Calculated properties

1. Sc2NiZnSi2 (Pmm2): PET-OMat-S (machine-learned potential) (remark: without LO-TO splitting) highest phonon wavenumber at q = 0 (without LO–TO splitting) 374 1/cm
2. Zr2RhGe (P21/m): r²SCAN (remark: without LO-TO splitting) highest phonon wavenumber at q = 0 (without LO–TO splitting) 222 1/cm
3. Pt3Ni2CuAl6 intermetallic (Cmmm, No. 65): PET-OMat-S (machine-learned potential) (remark: without LO-TO splitting) highest phonon wavenumber at q = 0 (without LO–TO splitting) 382 1/cm
4. Ga3AlAs3N (Pmm2, No. 25): r²SCAN (remark: without LO-TO splitting) highest phonon wavenumber at q = 0 (without LO–TO splitting) 514 1/cm